DFT (r2SCAN) predicts that Ba2Ta15O32 [R-3] has a total spin moment of 0.00 μB per formula unit. r²SCAN+U+rVV10 predicts that MnFeO$_2$(OH) [P-3m1, No. 164] has a total magnetic moment per formula unit of 0.00 Bohr magnetons. hybrid DFT (HSE06) predicts that Ag2HfSi3O9 [P63/m] has a total magnetic moment of 0.00 μB per formula unit. r²SCAN+U gives NiGe(BO$_3$)$_2$ [R-3, No. 148] (remark: the magnetic order is undecided) a magnetic moment per formula unit of 2.0 μB. r²SCAN+rVV10 gives KAgPaTe$_3$ [Cmcm, No. 63] a magnetic moment of 0.00 μB per formula unit. DFT (r2SCAN) gives MgAu$_4$Cd$_3$ [Im-3m, No. 229] a magnetic moment of 0.00 μB per formula unit. DFT-PBEsol predicts that Sn$_2$V$_2$CGe$_3$ [Pmm2, No. 25] has a magnetic moment of 0.38 μB/formula unit. r²SCAN+rVV10 gives Zn$_3$NiTe$_5$ [P3, No. 143] (remark: the magnetic order is undecided) a total magnetic moment per formula unit of 0.10 μB. DFT-PBE predicts that beryllium chromite (BeCr$_2$O$_4$) [Fd-3m, No. 227] has a total spin moment per formula unit of 0.00 μB. hybrid DFT (HSE06) gives NaLi3NpO5 [Cm] (remark: another spin order may be lower) a magnetic moment per formula unit of 1.0 μB. optB88-vdW gives GdPt$_2$ [Fd-3m, No. 227] (remark: in its own antiferromagnetic order) a magnetic moment per formula unit of 0.00 μB. DFT (LDA) predicts that YAu$_2$Si$_2$ [I4/mmm, No. 139] has a total spin moment per formula unit of 0.00 μB.